Crystal; Space group; Case; Method; Remark; Result
hexagonal ordered Ba1.5Sr1.5SbN; P63/mmc; -; r2SCAN; -; "shear modulus G 31 GPa; Young's modulus 74 GPa"
tetragonal HfZr2NbN4; P4/mmm; sodium on the zirconium site (Na_Zr), site fraction 1/8; r2SCAN; doubtful; ΔE_sub 2.00 eV
Hf3CoB7; Cmcm; -; r2SCAN; -; "abs. cross section per particle volume (small sphere in water, 400–700 nm) 14 μm²/μm³; abs. cross section per particle volume (small sphere in water, 700–1350 nm) 5.9 μm²/μm³"
triclinic MnIn2CrO6; P1; -; r2SCAN+U; -; "spontaneous polarization 77.1 μC/cm²; barrier height for polarisation switching, upper bound 65.1 meV per atom"
tetragonal Hf2ZrZn3; P4/mmm; -; r2SCAN; -; "Drude plasma energy ħΩ_p 2.15 eV; Fermi-surface rms average of v_F 4.11 ×10⁵ m/s; interconnect figure of merit ρλ 45.4 ×10⁻¹⁶ Ω m²; smallest principal plasma frequency 2.02 eV; ω_p,max 2.22 eV; ρ_0λ along the best axis 44.2 ×10⁻¹⁶ Ω m²"
monoclinic Na3Tl2NbSe6; C2/m; -; r2SCAN+rVV10; -; DOS at E_F 0.13 per eV per atom
orthorhombic YPdPtAg; Pmmm; -; r2SCAN; -; ρλ product along the least favorable axis 33.1 ×10⁻¹⁶ Ω m²
CsAgCu2S2; C2/m; -; r2SCAN+rVV10; -; "hole effective mass along b 0.39 m₀; m_h* (6° from a*) 1.3 m₀; effective hole mass along a direction tilted 6° from the c axis 2.1 m₀"
monoclinic Ta2VSe2S4; Cm; -; r2SCAN+rVV10; -; "average Bader volume of Ta 12.7 Å3; average Bader volume of V 9.9 Å3; average Bader volume of Se 25.9 Å3; average Bader volume of S 23.7 Å3"
tetragonal LiScO2; I41/amd; p-type conduction; HSE06 + SOC; -; "600 K Seebeck coefficient when doped to 1e+18 carriers per cubic centimeter 810 μV K⁻¹; 600 K Seebeck coefficient when doped to 1e+19 carriers per cubic centimeter 612 μV K⁻¹; 600 K Seebeck coefficient when doped to 1e+20 carriers per cubic centimeter 414 μV K⁻¹; 600 K Seebeck coefficient when doped to 1e+21 carriers per cubic centimeter 224 μV K⁻¹"
C9H6N12S4Zn4; R3m; -; r2SCAN; signs depend on the cell's orientation; "second-harmonic generation coefficient d33 1.90 pm/V; second-harmonic generation coefficient d22 1.49 pm/V; second-harmonic generation coefficient d31 -0.67 pm/V"
monoclinic Sr3Y4Te8; C2/m; -; r2SCAN+rVV10; -; "Drude plasma energy ħΩ_p 2.96 eV; Fermi-surface rms average of v_F 6.40 ×10⁵ m/s; interconnect figure of merit ρλ 36.2 ×10⁻¹⁶ Ω m²; smallest principal plasma frequency 2.77 eV; ω_p,max 3.11 eV; ρ_0λ along the best axis 33.6 ×10⁻¹⁶ Ω m²"
monoclinic PdCu3Zn; C2/m; -; r2SCAN; -; "bare conduction-electron plasma energy E_p 7.57 eV; lowest bare plasma energy over all polarisations 6.88 eV; lowest plasmon energy 11.95 eV; localised surface plasmon Q factor (−ε_1/ε_2) for 633 nm light 1.3; solar absorptance α_s (opaque) 23 %; luminous transmittance T_lum for a 10 nm thin film 37 %"
LaSeS; I4/mmm; -; r2SCAN; -; "imaginary part of the interband dielectric function at 0.5 eV 1.1; imaginary part of the interband dielectric function at 0.75 eV 1.3; imaginary part of the interband dielectric function at 1 eV 6.4; imaginary part of the interband dielectric function at 1.25 eV 2.1; imaginary part of the interband dielectric function at 1.5 eV 1.2; imaginary part of the interband dielectric function at 2 eV 1.2"
orthorhombic Lu(OH)2Cl; Pnma; T = 300 K; r2SCAN+rVV10; -; "lattice heat conductivity 5.4 W/(m·K); κ_L (isotopically pure) 5.5 W/(m·K); κ_ph with boundary scattering for 100 nm grains 3.8 W/(m·K); phonon thermal diffusivity 2.2 mm²/s; C_V 2.42 MJ/(m³ K)"
tetragonal AgGa2Se4; I-4; -; r2SCAN+rVV10; -; "local magnetic moment on Ag 0.09 Bohr magnetons; local magnetic moment on Se 0.08 Bohr magnetons"
orthorhombic ordered AuI0.25Cl0.75; Cmm2; -; r2SCAN+rVV10; -; "distance between the nearest gold and chlorine atoms 2.33 Å; distance between the nearest gold and iodine atoms 2.59 Å"
monoclinic AlICl6; P21; aluminum vacancy (V_Al); r2SCAN+rVV10 with HSE06 band edges; -; "number of unpaired electrons in the +1 charge state 0.00; number of unpaired electrons in the 0 charge state 1; number of unpaired electrons in the -1 charge state 0.00; number of unpaired electrons in the -2 charge state 1"
monoclinic ordered CuIn0.5Al0.5O2; P2/m; -; GW (G0W0 from PBE); -; theoretical minimum vertical band gap 2.398 eV
cubic SrPd3Rh4O12; Im-3; -; HSE06; -; theoretical energy gap for one spin direction 2.14 eV
tetragonal BaAuAlSn2; I4mm; -; r2SCAN; -; "abs. cross section per particle volume (small sphere in water, 400–700 nm) 15 μm²/μm³; abs. cross section per particle volume (small sphere in water, 700–1350 nm) 5.4 μm²/μm³"
hexagonal PdAl6Si2; P-62m; -; r2SCAN; -; "imaginary part of the interband dielectric function at 0.5 eV 58; imaginary part of the interband dielectric function at 0.75 eV 50; imaginary part of the interband dielectric function at 1 eV 40; imaginary part of the interband dielectric function at 1.25 eV 38; imaginary part of the interband dielectric function at 1.5 eV 44; imaginary part of the interband dielectric function at 2 eV 51"
tetragonal La4Ag3Sn; I4/mmm; -; r2SCAN; metallic, and in good metals electrons carry most of the heat; "bulk/shear modulus ratio 3.63; compressional wave velocity 3.21 km s⁻¹; S-wave velocity V_S 1.44 km s⁻¹; mean sound velocity v_m 1.62 km s⁻¹; Debye temperature (Θ_D) 158 K; glass limit of κ_lat 0.36 W/(m·K)"
rhombohedral Ga4Al2N3AsP2; R3; -; r2SCAN; -; cell volume per atom 15.6 Å^3/atom